CaAuAgGe2 (I-4m2)
functional: PET-OMat-S (machine-learned potential)
volume of the conventional unit cell: 210.5 Å³
number of formula units Z: 2

NaCuPtO4 (Imma)
functional: DFT (r2SCAN)
unit cell volume (28 atoms): 328.7 Å³